Simulation summary

## double perovskite WCuSr2O6
DFT (r2SCAN) results
shear modulus G: 59.5 GPa
Young's modulus: 157 GPa
Poisson's ratio: 0.32
crystallographic density Dx: 6.94 g/cm^3
bulk modulus (K): 139 GPa
universal anisotropy factor AU: 0.46

## KNiAl2(PO4)3·2H2O (C2/c)
r2SCAN+U results
shear modulus G: 40.6 GPa
Young's modulus: 105 GPa
Poisson's ratio: 0.29
crystallographic density Dx: 2.88 g/cm^3
bulk modulus (K): 83.5 GPa
universal anisotropy factor AU: 0.60
observed: KNi(H2O)2Al2(PO4)3 (monoclinic): density = 2.865 g/cm³ (single crystal, calculated from X-ray cell)

## Ta4GaC2 (Cmcm)
DFT (r2SCAN) results
shear modulus G: 113 GPa
Young's modulus: 294 GPa
Poisson's ratio: 0.30
crystallographic density Dx: 14.2 g/cm^3
bulk modulus (K): 250 GPa
universal anisotropy factor AU: 0.90

## CdRuY4 (F-43m)
DFT (r2SCAN) results
shear modulus G: 25.9 GPa
Young's modulus: 68.0 GPa
Poisson's ratio: 0.31
crystallographic density Dx: 5.98 g/cm^3
bulk modulus (K): 60.9 GPa
universal anisotropy factor AU: 0.00

## Nb5HfC6 (C2/m)
DFT (r2SCAN) results
shear modulus G: 211 GPa
Young's modulus: 513 GPa

## RhCo2La6 (P-31m)
r2SCAN+rVV10 results
shear modulus G: 6.4 GPa
Young's modulus: 17.4 GPa
Poisson's ratio: 0.36
crystallographic density Dx: 6.22 g/cm^3
bulk modulus (K): 19.2 GPa
universal anisotropy factor AU: 5.0

## Pt4IrNi4 (I4/mmm)
DFT (r2SCAN) results
shear modulus G: 95.9 GPa
Young's modulus: 254 GPa
Poisson's ratio: 0.33
crystallographic density Dx: 16.7 g/cm^3
bulk modulus (K): 244 GPa
universal anisotropy factor AU: 0.44

## Be13La (Fm-3c)
DFT (r2SCAN) results
shear modulus G: 119 GPa
Young's modulus: 260 GPa
Poisson's ratio: 0.10
crystallographic density Dx: 3.02 g/cm^3
bulk modulus (K): 108 GPa
universal anisotropy factor AU: 0.00
observed: density = 2.98 g/cm³ (X-ray density)